Simulation summary

Crystal, Space group, Theory, Result
rubidium iron tetrafluoride, "P4/mbm, #127", r2SCAN+U, 4p orbital population per Rb atom (occupied states) 6.0; centre of gravity of the occupied Rb 4p states with respect to the top of the valence band -7.72 eV; 3d orbital population per Fe atom (occupied states) 5.5; centre of gravity of the occupied Fe 3d states with respect to the top of the valence band -5.15 eV; 2p orbital population per F atom (occupied states) 5.7; centre of gravity of the occupied F 2p states with respect to the top of the valence band -2.25 eV
ZrCdTlF7, "Cmcm, #63", DFT (r2SCAN), m*_DOS (electrons) 1.7 mₑ; NC (300 K) 5.6e+19 per cm³; splitting between the lowest and second-lowest conduction bands 0.50 eV; effective hole mass 5.5 mₑ; valence band DOS mass 11 mₑ; effective density of states in the valence band at 300 K 9.5e+20 per cm³